bcc lithium by r²SCAN => unit-cell volume (2 atoms) 42.01 Å³
Sc₄ZrO (space group C2/c) by r²SCAN => volume of the unit cell (24 atoms) 477.4 Å³
TaRuCu3Pt (space group R3m) by r²SCAN => cell volume (hexagonal axes) 242.1 Å³, number of formula units Z 3, volume per atom 13.45 Å³
CoAl₆ (space group C2/c) by r²SCAN => unit-cell volume (Z = 4) 411.6 Å³, volume per atom 14.70 Å³
ScGaAl2N4 (space group I-4) by PBEsol => cell volume V 185.4 Å³, number of atoms in the cell 16
Cu₂CdTiSe₄ (space group I4̄2m) by SevenNet-l3i5 (machine-learned potential) => volume of the conventional unit cell 387.7 Å³, number of formula units Z 2
TiAl (titanium aluminide) (space group Pmmm) by PBEsol => unit cell volume 97.93 Å³, number of formula units Z 3
cubic strontium disilicide by r2SCAN+D3(BJ) => cell volume 274.8 Å³, number of formula units Z 4
LiScCuGa (space group F4̄3m) by r²SCAN => cell volume 240.2 Å³, number of atoms in the cell 16, volume per atom 15.01 Å³
Cu₂AsS₄ (space group I4̄2m) by r²SCAN => unit cell volume (14 atoms) 279.7 Å³
Ga₃PAs₂ (space group Cmc2₁) by PBEsol => unit cell volume 521.6 Å³, number of formula units Z 4, volume per atom 21.73 Å³
Mg₂CdZnO₄ (space group Pm) by MACE-MPA-0 (machine-learned potential) => unit-cell volume 106.6 Å³, number of formula units Z 1